Computed values

G₀W₀@r2SCAN predicts that double perovskite Sr2CuTeO6 (start: r²SCAN) has a fundamental gap from single-shot GW on top of r²SCAN of 2.47 eV, a minimum spin-conserving direct band gap (r2SCAN+G0W0) of 2.72 eV, an exchange splitting of the conduction band minimum from G0W0 on top of r2SCAN of 0.00 eV and an energy separation between the spin-up and spin-down valence band maxima in single-shot GW starting from r2SCAN of 0.00 eV.